the thallium plutonium fluoride TlPu<sub>2</sub>F<sub>8</sub> (C2/m) was studied in r2SCAN+U, where its thallium electric field gradient (V<sub>zz</sub>) equals 1.66 ×10²¹ V/m² and its EFG asymmetry (Tl) equals 0.63.

Within r2SCAN, the Hf-Zr-Cu-Ga compound HfZrCu<sub>2</sub>Ga<sub>2</sub> (P-6m2) is found to have a ħω_p (intraband, unscreened) of 2.71 eV, a lowest principal unscreened plasma frequency of 2.03 eV, a first (lowest) plasmon energy of 14.19 eV, a solar absorptivity of the opaque material of 47 %, a fraction of daylight transmitted by a 10-nm-thick film of 28 % and a bandwidth of hyperbolic dispersion of 0.00 eV.

Within HSE06, on the structure from r2SCAN, CsSbP2O7 (C2) is found to have an electronic contribution to the relative permittivity at the HSE06 level of 2.58.

CoMn3O8 (R-3m) was studied in r2SCAN+U, where its mean Bader charge on cobalt atoms equals 1.66 e, its mean Bader charge on manganese atoms equals 1.99 e and its mean Bader charge on oxygen atoms equals -0.95 e.

La2Rh3ZnSb4 (P-4m2) was studied in r2SCAN, where its σ<sub>abs</sub>/V for a small spherical nanoparticle in water at λ = 400–700 nm equals 16 μm²/μm³ and its σ<sub>abs</sub>/V for a small spherical nanoparticle in water at λ = 700–1350 nm equals 7.7 μm²/μm³.

Within r2SCAN, the Hf-Ni-Zn compound Hf<sub>3</sub>Ni<sub>2</sub>Zn<sub>3</sub> (P-62m) is found to have a σ<sub>abs</sub>/V for a small spherical nanoparticle in water at λ = 400–700 nm of 14 μm²/μm³ and a σ<sub>abs</sub>/V for a small spherical nanoparticle in water at λ = 700–1350 nm of 5.1 μm²/μm³.

Within r2SCAN+rVV10, the GeSe<sub>2</sub> (010) surface (Fdd2) (terminated by half a layer of Se, with Se and Ge beneath, from the bulk band edges) is found to have a surface electron affinity of 4.21 eV.

Within r2SCAN+rVV10, a small electron polaron in C<sub>17</sub>H<sub>17</sub>NO<sub>4</sub>Zn (C2) is found to have a trapping energy E<sub>trap</sub> of 0.11 eV, an E<sub>c</sub> − E<sub>t</sub> of 1.52 eV and a lattice distortion energy of 1.41 eV.

kesterite Ag<sub>2</sub>ZnGeSe<sub>4</sub> was studied in r2SCAN, where its high-frequency dielectric constant equals 8.37, its ionic contribution to the dielectric constant equals 2.80, its refraction index equals 2.89, its double refraction equals 0.004, its normal-incidence reflectivity from ε<sub>∞</sub> equals 0.236 and its electronic dipole polarizability equals 33.7 Å³ per formula unit.

the cesium gallium chloride CsGaCl<sub>4</sub> (Pnma) was studied in r2SCAN+rVV10, where its theoretical band gap equals 5.23 eV.

USc₃Na₃Te₈ (R-3m, No. 166) was studied in r2SCAN+rVV10, where its mean atomic volume equals 30.6 Å3/atom.

the Pd-Sn-Bi compound Pd<sub>2</sub>SnBi (Pmmn) was studied in r2SCAN, where its Bi 6s orbital occupancy per atom equals 1.8, its barycentre of the filled part of the Bi 6s band referenced to the Fermi energy equals -11.02 eV, its Bi 6p orbital occupancy per atom equals 3.1 and its barycentre of the filled part of the Bi 6p band referenced to the Fermi energy equals -3.17 eV.

Within r2SCAN, the Ta-Fe-Rh-Pt compound TaFeRhPt (Pmmm) is found to have a Pt 5d orbital occupancy per atom of 8.9 and a barycentre of the filled part of the Pt 5d band referenced to the Fermi energy of -4.63 eV.

In2S3 (R-3c) was studied in DD-RSH-CAM, where its theoretical min. direct gap equals 1.768 eV. Experimentally, In2S3 (β, I41/amd) has a smallest direct gap of 2.03 eV (300 K, optical).

monoclinic Pt<sub>5</sub>Se<sub>4</sub>(001) on rhombohedral diyttrium carbide (0001) was studied in r2SCAN+rVV10, where its separation work equals 2.87 J m⁻², its shortest nearest-neighbor distance across the interface equals 2.71 angstrom and its ΔΦ (Pt<sub>5</sub>Se<sub>4</sub> relative to Y<sub>2</sub>C) equals 1.40 eV.

GeIn4STe6 (P-3m1) was studied in OFR2, where its D(E) averaged from about 0.4 eV below to about 0.4 eV above E<sub>F</sub> equals 0.306 states/eV per atom.

AgMgSbO4 (I-4) was studied in PBEsol, where its softest optical mode frequency at q = 0 (negative if unstable) equals 46.25 1/cm.

Al<sub>0.6</sub>Ti<sub>0.4</sub>O<sub>1.7</sub> in contact with gallium nitride was studied in r2SCAN (remark: a learned potential made the glass), where its density ρ of the insulating film equals 3.10 g/cc and its gate dielectric optical permittivity ε<sub>opt</sub> equals 3.41.

the Ba-La-Fe compound BaLa<sub>2</sub>Fe (R3m) was studied in RPA@r2SCAN, where its formation energy from the elements equals 0.24 eV per atom.

Within r2SCAN+SOC, p-type carriers in calcium zinc oxide Ca<sub>3</sub>ZnO<sub>4</sub> (Cmmm) is found to have a Seebeck coefficient at 600 K and a carrier concentration of 1e+18 cm⁻³ of 830 μV/K, a Seebeck coefficient at 600 K and a carrier concentration of 1e+19 cm⁻³ of 632 μV/K, a Seebeck coefficient at 600 K and a carrier concentration of 1e+20 cm⁻³ of 435 μV/K and a Seebeck coefficient at 600 K and a carrier concentration of 1e+21 cm⁻³ of 249 μV/K.

Within r2SCAN, the silver selenide Ag<sub>3</sub>Se<sub>2</sub> (C2/m) is found to have a g(E<sub>F</sub>) of 0.61 per eV per atom.

Within r2SCAN+SOC, electrons in Bi2Sb2S3 (R-3m) (remark: The undoped crystal's own electrons and holes change the coefficient by 10 μV/K or more up to 10¹⁸ per cm³ at 300 K, up to 10¹⁹ at 600 K and up to 10²⁰ at 900 K, and the second set's often at heavier doping and lower temperature too. Those values hang on the gap, and on giving electrons and holes the same relaxation time. r2SCAN usually makes a gap too narrow. HSE06 gives these bands a gap of 0.20 eV) is found to have a Seebeck coefficient at 600 K and a carrier concentration of 1e+18 cm⁻³ of -35 μV/K, a Seebeck coefficient at 600 K and a carrier concentration of 1e+19 cm⁻³ of -129 μV/K, a Seebeck coefficient at 600 K and a carrier concentration of 1e+20 cm⁻³ of -191 μV/K and a Seebeck coefficient at 600 K and a carrier concentration of 1e+21 cm⁻³ of -76 μV/K.

TbBiV<sub>2</sub>W<sub>2</sub>O<sub>12</sub> (Pc) was studied in r2SCAN+U, where its incompressibility equals 148 GPa.

K<sub>Na</sub> in sodium hafnium nitride NaHf<sub>2</sub>N<sub>3</sub> (P-3m1) (substitution level 1/4) was studied in HSE06, where its theoretical maximum bandgap in the neighbourhood of the Fermi energy equals 2.928 eV and its theoretical E<sub>gap</sub> (HOMO-LUMO) equals 2.928 eV.